Compound  Symmetry  Case  Functional  Remark  Result
orpiment (As2S3)  P21/c  P on S's site, site 4e at 0.17 0.1 0.15  r2SCAN+rVV10 with HSE06 band edges  -  full width at half maximum of the emission band at 300 K for electron capture at charge 0 0.31 eV
filled skutterudite CaFe4Sb12  -  -  r2SCAN+D4  -  ΔEf -0.10 eV per atom
monoclinic molybdenum dioxide (10-1) on top of rhombohedral KNdS2(10-14)  -  -  r2SCAN+rVV10  this method failed a lab check: work of separation  work of separation per unit area 0.649 J m-2
Al4 Au1 Pd3 Y2  P-4m2  -  DFT-r2SCAN  -  Y 4d partial density of states at the Fermi level per eV per Y atom 1.05; Pd 4d partial density of states at the Fermi level per eV per Pd atom 0.23; Au 5d partial density of states at the Fermi level per eV per Au atom 0.12; Al 3p partial density of states at the Fermi level per eV per Al atom 0.58